DFT results

Within PET-OMAD-S (machine-learned potential), tetragonal ZrAlC$_2$ (space group P4/mmm) is found to have a frequency of the lowest Γ-point optical mode (negative values denote imaginary frequencies) of 160.9 cm^-1, a direction-averaged CLTE at 300 K of 11.13 10⁻⁶/K, a linear thermal expansion coefficient perpendicular to the c axis at 300 K of 8.242 10⁻⁶/K, a c-axis coefficient of thermal expansion (CTE) at 300 K of 16.91 10⁻⁶/K, a Grüneisen γ(300 K) of 2.303 and a molar heat capacity at constant pressure and 300 K of 79.96 J/(mol K).
Within PET-OMAD-S (machine-learned potential), MgCdSSe (space group Pmm2) is found to have a frequency of the lowest Γ-point optical mode (negative values denote imaginary frequencies) of 59.47 cm^-1, a direction-averaged CLTE at 300 K of 4.313 10⁻⁶/K, a Grüneisen γ(300 K) of 0.451, a molar heat capacity at constant pressure and 300 K of 92.60 J/(mol K) and an absolute entropy at 298.15 K of 141.04 J/(mol K).